First-principles data

With HSE06, we obtain for Si on Ga's site in InGa3N4 [P3m1] (site 1b at 1/3 2/3 0.74) an ε(1+/0) − Ev of 1.84 eV and an Ec − ε(1+/0) of 0.02 eV.

Calculations on a Sb dopant on a Ge site in ordered BeSn0.5Ge0.5As2 [I-4, No. 82] with r2SCAN with HSE06 band edges yield an ε(1+/0) − Ev of 0.99 eV and an Ec − ε(1+/0) of 0.31 eV.

Calculations on Bi vacancy in BiSnSbO6 [P-31c] with r2SCAN with HSE06 band edges yield an ε(2-/3-) − Ev of 0.76 eV and an Ec − ε(2-/3-) of 2.68 eV.

Calculations on a Mg dopant on a Nd site in beta-RbNdMo2O8 with DD-RSH-CAM (remark: 4f levels left out) yield an ε(1+/0) − Ev of 1.84 eV, an Ec − ε(1+/0) of 5.31 eV, an ε(0/1-) − Ev of 2.73 eV and an Ec − ε(0/1-) of 4.42 eV.

Calculations on F on S's site in olivine-type Mg2SiS4 [Pnma] (site 4c at 0.41 0.25 0.26) with HSE06 yield an ε(1+/1-) − Ev of 2.77 eV and an Ec − ε(1+/1-) of 1.26 eV.

Calculations on a vacant P site in Mg3Si6P8 [P4332, No. 212] (24e site (0.11, 0.14, 0.38)) with DD-RSH-CAM yield an ε(2+/1+) − Ev of 0.12 eV, an Ec − ε(2+/1+) of 2.72 eV, an ε(1+/0) − Ev of 1.45 eV, an Ec − ε(1+/0) of 1.39 eV, an ε(0/1-) − Ev of 1.56 eV and an Ec − ε(0/1-) of 1.27 eV.

With r2SCAN with HSE06 band edges, we obtain for a Mg dopant on a Na site in Na3AgO2 [Ibam, No. 72] (4a position with (x, y, z) = (0, 0, 0.25)) an ε(1+/0) − Ev of 2.08 eV and an Ec − ε(1+/0) of 0.20 eV.

With HSE06, we obtain for the complex formed by a Fe dopant on a Ga site and a C dopant on an O site in β-Ga2O3 an ε(1-/2-) − Ev of 4.15 eV and an Ec − ε(1-/2-) of 0.03 eV.

Calculations on the complex formed by an O dopant on a N site and a Ge dopant on an Al site in w-AlN with r2SCAN yield an ε(2+/0) − Ev of 2.47 eV and an ε(0/2-) − Ev of 4.78 eV.

Calculations on an O dopant on a N site in β-Ca3N2 with HSE06 (remark: further charges may be stable) yield an ε(1+/0) − Ev of 1.70 eV and an Ec − ε(1+/0) of 0.02 eV.

With r2SCAN, we obtain for an As dopant on a Ti site in TiO2 glass (mean across sites) (remark: the same calculation in HSE06 failed its lab check; a learned potential made the glass) an ε(1+/0) − Ev of 2.78 eV, an ε(0/1-) − Ev of 1.75 eV and an ε(1+/1-) − Ev of 2.26 eV.

Calculations on a vacant O site in 3R-CuScO2 with HSE06 yield an ε(2+/1+) − Ev of 0.64 eV, an Ec − ε(2+/1+) of 2.96 eV, an ε(1+/0) − Ev of 1.13 eV and an Ec − ε(1+/0) of 2.47 eV.

Calculations on a Li dopant on a Mg site in calcium ferrite-type MgAl2O4 [Pnma, No. 62] with DD-RSH-CAM (remark: further charges may be stable) yield an ε(0/1-) − Ev of 1.89 eV and an Ec − ε(0/1-) of 7.19 eV.

With DD-RSH-CAM, we obtain for an O dopant on a N site in Y2(CN2)3 [C2/m, No. 12] (Wyckoff 4i, at 0.01 0 0.24 in direct coordinates) an ε(1+/1-) − Ev of 3.72 eV and an Ec − ε(1+/1-) of 0.81 eV.

With r2SCAN with HSE06 band edges, we obtain for a Ho dopant on a Sr site in ordered Ba1.5Sr0.5ZnWO6 [R3m, No. 160] (remark: further charges may be stable; 4f levels left out) an ε(1+/0) − Ev of 3.69 eV and an Ec − ε(1+/0) of 0.80 eV.

Calculations on a vacant B site in CaB4S7 [Pmn21, No. 31] (on the 4b lattice site at 0.25, 0.17, 0.39) with HSE06 yield an ε(1-/3-) − Ev of 1.85 eV and an Ec − ε(1-/3-) of 1.92 eV.